Crystal	Space group	Method	Result
TaNiIrGa	I-4m2	r2SCAN with spin–orbit coupling	Ni orbital magnetic moment (spin quantization axis along c) 0.044 μB; orbital moment μL of Ta for spins parallel to the a axis -0.014 μB; orbital moment μL of Ni for spins parallel to the a axis 0.036 μB
Fe2Co4Zn2C	I4/mmm	r2SCAN with spin–orbit coupling	Co orbital magnetic moment (spin quantization axis along c) 0.030 μB; C orbital magnetic moment (spin quantization axis along c) -0.003 μB; orbital moment μL of Co for spins parallel to the a axis 0.053 μB; orbital moment μL of C for spins parallel to the a axis -0.001 μB
CrTiV2O6	R3	r2SCAN with spin–orbit coupling	Cr orbital magnetic moment (spin quantization axis along c) -0.024 μB; orbital moment μL of Cr for spins parallel to the a axis -0.024 μB
Na5CoO2Se	P4/mmm	r2SCAN with spin–orbit coupling	Co orbital magnetic moment (spin quantization axis along c) 0.011 μB; orbital moment μL of Co for spins parallel to the a axis 0.070 μB
Y4CoAg3	P4/mmm	r2SCAN with spin–orbit coupling	Co orbital magnetic moment (spin quantization axis along c) 0.059 μB; orbital moment μL of Co for spins parallel to the a axis 0.062 μB
SnV4Se8	F-43m	r2SCAN with spin–orbit coupling	orbital moment μL of V for spins parallel to the a axis -0.024 μB
Cs2NaMnF6	I4/mmm	r2SCAN with spin–orbit coupling	Mn orbital magnetic moment (spin quantization axis along c) -0.028 μB
Ti4VFe3	P4/mmm	r2SCAN with spin–orbit coupling	V orbital magnetic moment (spin quantization axis along c) -0.019 μB; orbital moment μL of V for spins parallel to the a axis -0.019 μB
BaLaNiSe3	Cmcm	r2SCAN with spin–orbit coupling	orbital moment μL of Ni for spins parallel to the a axis 0.036 μB; Ni orbital magnetic moment (spin quantization axis along c) 0.046 μB
MnFe2Ir	I4/mmm	r2SCAN with spin–orbit coupling	Mn orbital magnetic moment (spin quantization axis along c) 0.055 μB; Ir orbital magnetic moment (spin quantization axis along c) 0.080 μB; orbital moment μL of Mn for spins parallel to the a axis 0.023 μB
TiNi15Zn4	P4/mmm	r2SCAN with spin–orbit coupling	Ti orbital magnetic moment (spin quantization axis along c) -0.003 μB; orbital moment μL of Ti for spins parallel to the a axis -0.002 μB
CrCoNiGa	F-43m	r2SCAN with spin–orbit coupling	orbital moment μL of Cr for spins parallel to the a axis -0.017 μB; orbital moment μL of Co for spins parallel to the a axis 0.030 μB; orbital moment μL of Ni for spins parallel to the a axis 0.019 μB
Co2Rh3	C2/m	r2SCAN with spin–orbit coupling	m_orb(Co) for M ∥ b 0.077 μB
TlCrS2	R3m	r2SCAN with spin–orbit coupling	orbital moment μL of Cr for spins parallel to the a axis -0.022 μB
Y3Fe6CoNi2	R-3m	r2SCAN with spin–orbit coupling	Co orbital magnetic moment (spin quantization axis along c) 0.063 μB; Ni orbital magnetic moment (spin quantization axis along c) 0.038 μB; orbital moment μL of Co for spins parallel to the a axis 0.065 μB; orbital moment μL of Ni for spins parallel to the a axis 0.060 μB
ZrVBr6	P-31m	r2SCAN with spin–orbit coupling	V orbital magnetic moment (spin quantization axis along c) -0.007 μB; m_orb(V) for M ∥ [1 −1 0] -0.004 μB
FeCoNi2	I4/mmm	r2SCAN with spin–orbit coupling	Co orbital magnetic moment (spin quantization axis along c) 0.067 μB; Ni orbital magnetic moment (spin quantization axis along c) 0.039 μB; orbital moment μL of Co for spins parallel to the a axis 0.064 μB; orbital moment μL of Ni for spins parallel to the a axis 0.034 μB
MnPdAs	Pnma	r2SCAN with spin–orbit coupling	m_orb(Pd) for M ∥ b 0.010 μB; Pd orbital magnetic moment (spin quantization axis along c) 0.014 μB
ZrFe2Pd8	C2/m	r2SCAN with spin–orbit coupling	m_orb(Zr) for M ∥ b -0.003 μB; m_orb(Zr) for M ∥ [103] -0.003 μB
ScMn3Ni8	P3m1	r2SCAN with spin–orbit coupling	Sc orbital magnetic moment (spin quantization axis along c) -0.003 μB; orbital moment μL of Sc for spins parallel to the a axis -0.003 μB
CuMnBr6	C2/m	r2SCAN with spin–orbit coupling	orbital moment per Cu atom for M ∥ [−0.83 0 1] 0.039 μB; orbital moment per Mn atom for M ∥ [−0.83 0 1] 0.045 μB; m_orb(Cu) for M ∥ b 0.013 μB; m_orb(Mn) for M ∥ b 0.046 μB
LaCo2Zn2	C2/m	r2SCAN with spin–orbit coupling	m_orb(Co) for M ∥ b 0.063 μB
Na3Cu2SbO6	C2/m	r2SCAN with spin–orbit coupling	orbital moment per Cu atom for M ∥ [−0.14 1 −0.13] 0.027 μB; orbital moment per Cu atom for M ∥ [1 0.06 0.85] 0.027 μB
Cr2MoO8	Cmm2	r2SCAN with spin–orbit coupling	orbital moment μL of Cr for spins parallel to the a axis -0.011 μB; m_orb(Cr) for M ∥ b -0.010 μB
TiVCoAl	F-43m	r2SCAN with spin–orbit coupling	orbital moment μL of V for spins parallel to the a axis -0.008 μB; orbital moment μL of Co for spins parallel to the a axis 0.005 μB
Y3Fe	Cmcm	r2SCAN with spin–orbit coupling	Fe orbital magnetic moment (spin quantization axis along c) 0.047 μB
cobalt monoboride	I4_1/amd	r2SCAN with spin–orbit coupling	Co orbital magnetic moment (spin quantization axis along c) 0.003 μB; orbital moment μL of Co for spins parallel to the a axis 0.006 μB
TaCoAl	Cmcm	r2SCAN with spin–orbit coupling	m_orb(Co) for M ∥ b 0.055 μB; Co orbital magnetic moment (spin quantization axis along c) 0.046 μB
ScFe4Ga8	I4/mmm	r2SCAN with spin–orbit coupling	Fe orbital magnetic moment (spin quantization axis along c) 0.061 μB
ScMnAl5	P4/mmm	r2SCAN with spin–orbit coupling	orbital moment μL of Sc for spins parallel to the a axis -0.001 μB
MgVSi2O6	C2/c	r2SCAN with spin–orbit coupling	m_orb(V) for M ∥ b -0.024 μB
YScNi10	Pmmm	r2SCAN with spin–orbit coupling	orbital moment μL of Sc for spins parallel to the a axis -0.003 μB; m_orb(Sc) for M ∥ b -0.003 μB